Calculated properties

Compound	Symmetry	Functional	Remark	Electro-optic coefficient r33 [pm/V]	Electro-optic coefficient r51 [pm/V]	Electro-optic coefficient r42 [pm/V]	Electro-optic coefficient r13 [pm/V]	Electro-optic coefficient r23 [pm/V]
BaCaMgBi2	Cmc21	r2SCAN and r2SCAN+rVV10	signs depend on the cell's orientation	4.35	0.64	-0.31	0.30	-0.27